Simulation summary

Calculations on a phosphorus dopant on a carbon site in PtCs2C2 (P-3m1, No. 164) with r2SCAN with HSE06 band edges yield an E_ZPL (hole capture, initial charge 0) of 1.09 eV, a relaxation energy E_rel (hole capture, initial charge 0) of 0.37 eV, an average phonon energy ⟨ħω⟩ for hole trapping at a defect of charge 0 of 34 meV, a classical barrier for nonradiative hole capture in charge state 0 of 0.34 eV, a PL peak position for radiative hole capture by the 0 charge state of 0.71 eV and a PL band width W(300 K) for hole capture by the 0 state of 0.35 eV.
With DFT (r2SCAN), we obtain for InZnMg (P6_3/mmc, No. 194) a zz component of the Zn electric-field-gradient tensor in its principal axis system of 0.25 ×10²¹ V/m², a Zn quadrupolar asymmetry parameter ηQ of 0.00, an absolute value of eQV_zz/h at the zinc nucleus of 0.733 MHz, a highest pure quadrupole resonance frequency of zinc of 0.220 MHz, a zz component of the In electric-field-gradient tensor in its principal axis system of 14.1 ×10²¹ V/m² and an In quadrupolar asymmetry parameter ηQ of 0.00.